Computed values

| Compound | System | Functional | Strain normal to the (0001) plane [%] |
|---|---|---|---|
| Ti2AlN MAX phase | -2.4% biaxial strain in the (0001) plane | DFT-PBEsol | 1.487 |